Simulation summary

| formula | space group | method | remark | result |
|---|---|---|---|---|
| CuMg2AlSe4 | Pmn21 | r2SCAN+rVV10 | - | cell volume V 378.9 Å³; number of atoms in the cell 16; volume per atom 23.68 Å³ |
| orthorhombic Fe₂CoPt | Cmmm | EAM (force field) | - | cell volume V 95.35 Å³; number of atoms in the cell 8 |
| tetragonal LiN₃ | I4/mcm | PET-MAD-S 1.6 (machine-learned potential) | - | cell volume V (16 atoms) 170.0 Å³ |
| orthorhombic Ti₂ZrPd₄Ge₂Si₂ | Immm | DFT (PBEsol) | - | cell volume V (Z = 2) 338.3 Å³ |
| cubic Ge₃As₄ | I4̄3d | SG4 | - | cell volume V (Z = 4) 589.9 Å³; volume per atom 21.07 Å³ |
| Sc2SbTe | P63/mmc | DFT (r2SCAN) | - | cell volume V 204.5 Å³; number of atoms in the cell 8 |
| cubic Ca₂PdAu | Fm3̄m | DFT (PBEsol) | - | cell volume V (16 atoms) 350.4 Å³ |
| rhombohedral Cd₄HgS₄Se | R3m | r2SCAN0+SOC | - | cell volume V (hexagonal axes) 773.7 Å³; number of atoms in the cell 30 |
| CsLi3Cl4 | Cmmm | hybrid DFT (HSE06) | - | cell volume V (16 atoms) 380.8 Å³ |
| tetragonal PbGeSi₄N₈ | I4̄ | hybrid DFT (HSE06) | - | cell volume V 303.4 Å³; number of formula units Z 2 |
| orthorhombic Ru₃Pt | Pmm2 | DFT (PBEsol) | - | cell volume V (4 atoms) 54.89 Å³ |
| orthorhombic NbWMo₂B₄ | Amm2 | DFT (r2SCAN) | - | cell volume V 169.0 Å³; number of formula units Z 2; volume per atom 10.56 Å³ |
| orthorhombic NbNBr | Pmn2₁ | DFT (LDA) | - | cell volume V (6 atoms) 119.3 Å³ |
| tetragonal HfMoO₄ | P4̄m2 | r2SCAN+U | - | cell volume V (78 atoms) 822.1 Å³ |
| WMn2Si | Cmmm | DFT (PBEsol) | - | cell volume V 94.70 Å³; number of atoms in the cell 8; volume per atom 11.84 Å³ |
| rock-salt MnO | Fm-3m | DFT (PBEsol) | not the ground state | cell volume V 81.85 Å³; number of atoms in the cell 8 |
| NaAgMgSiTe4 | I-4 | DFT (PBEsol) | - | cell volume V 512.2 Å³; number of atoms in the cell 16 |
| tetragonal MnSbO₄ | I4₁md | r2SCAN+U | - | cell volume V 263.0 Å³; number of formula units Z 4 |
| WC-type NbN | P6̄m2 | r2SCAN+D3(BJ)-ATM+SOC | - | cell volume V 21.59 Å³; number of formula units Z 1 |
| NaPd6Sn4 | P-6m2 | DFT (r2SCAN) | - | cell volume V 210.1 Å³; number of formula units Z 1 |
| triclinic C₁₄H₁₆O₃S | P1̄ | r2SCAN+rVV10 | - | cell volume V 636.5 Å³; number of formula units Z 2 |
| Zr5Ru3 | P4/mmm | r2SCAN-L | - | cell volume V (Z = 1) 150.1 Å³ |
| tetragonal Zr₃V₃C₅N | P4/mmm | HSE12 | doubtful | cell volume V 133.0 Å³; number of formula units Z 1 |
| cubic K₂LuAuI₆ | Fm3̄m | DFT (PBEsol) | - | cell volume V (40 atoms) 1608 Å³; volume per atom 40.19 Å³ |
| cubic KSbO₃ | Fd3̄m | DFT (PBEsol) | - | cell volume V (80 atoms) 1152 Å³ |
| Mn2WF7 | C2 | r2SCAN+U | - | cell volume V 542.0 Å³; number of formula units Z 4 |
| orthorhombic Ta₃NbO₁₀ | Amm2 | DFT (PBEsol) | - | cell volume V (28 atoms) 484.0 Å³ |
| tetragonal Ra₄AmO₅ | I4 | DFT (r2SCAN) | - | cell volume V 444.6 Å³; number of atoms in the cell 20 |
| Mo2S3Se | Pm | r2SCAN+rVV10 | - | cell volume V 114.6 Å³; number of formula units Z 1; volume per atom 19.11 Å³ |
| monoclinic Ba₄Mg₂Sb₃As | Cm | WC | - | cell volume V 715.8 Å³; number of formula units Z 2 |
| Pb3Zr2TiO9 | P3m1 | DFT (PBEsol) | - | cell volume V (Z = 1) 205.8 Å³ |
| cubic NbCd₃ | Pm3̄m | DFT (PBEsol) | - | cell volume V (Z = 1) 75.92 Å³; volume per atom 18.98 Å³ |